Simulation summary

Calculations on Ta2MoB2 (P4/mbm) with DFT-r2SCAN yield a states at the Fermi level per eV per atom of its element (Ta 5d) of 0.21, a states at the Fermi level per eV per atom of its element (Mo 4d) of 0.44 and a states at the Fermi level per eV per atom of its element (B 2p) of 0.069.

Calculations on scheelite-type rubidium pertechnetate (I4₁/a) with DFT-HSE06 yield a calculated band gap of 4.93 eV.

With r²SCAN with HSE06's shift, we obtain for amorphous Ge29Sb14Se57 (remark: a learned potential made the glass) a refractive index at 1550 nm of 3.169.

With DFT-r2SCAN, we obtain for Ga₄Au₃AgBa₂ (P-4m2) a colour CIELAB (L*) of 84, a colour CIELAB (a*) of 3, a colour CIELAB (b*) of 1 and a colour CIELAB (C*) of 3.

Calculations on K4LiPu3O8 (R-3m) with DFT-r2SCAN yield a states at Fermi level with spin-orbit coupling of 0.50 per eV per atom.

Calculations on the (0 0 1) face of SnBa (Cmcm) (half a plane of SnBa termination above SnBa) with DFT-r2SCAN yield a surface energy of 0.59 J/m².

Calculations on PtTeBr2 (P-1) with r²SCAN+SOC yield a valence spin splitting of 0.00 meV, a valence spin splitting coefficient α of 0.00 eV Å, a conduction spin splitting of 0.00 meV and a conduction spin splitting coefficient α of 0.00 eV Å.

With optB88-vdW, we obtain for GaNiSc₂O₆ (R3) (fixed Sc₂NiAlO₆ cell) a density of states within about 0.2 eV of the Fermi level of 0.315 states/eV per atom, a spin polarisation near the Fermi level of 99.99 % and a largest spin moment on one atom of 0.737 μB.